First-principles data

| crystal | symmetry | functional | result |
|---|---|---|---|
| Pt4NiCu3 | P4/mmm | EAM (force field) | cell volume (8 atoms) 101.9 Å³ |
| orthorhombic In3AlPSb3 | Amm2, No. 38 | PBEsol | volume of the unit cell 493.7 Å³; number of formula units Z 2 |
| B2 NiMn | Pm-3m | r²SCAN | unit cell volume 24.96 Å³; number of formula units Z 1; volume per atom 12.48 Å³ |
| tetragonal LaAlGe | I41md, No. 109 | rev-vdW-DF2 | unit-cell volume (12 atoms) 285.4 Å³ |
| VW | Cmmm | PBEsol | unit-cell volume (4 atoms) 57.93 Å³ |
| tetragonal Ti3RuGa2Ge3 | P-421m, No. 113 | r²SCAN | unit cell volume 607.0 Å³; number of formula units Z 4 |
| TiTaSi2 | P-6m2 | PBEsol | unit-cell volume (4 atoms) 60.47 Å³ |
| monoclinic Rb2Zn2OSe2 | C2/m, No. 12 | r²SCAN | conventional cell volume (14 atoms) 336.6 Å³; volume per atom 24.04 Å³ |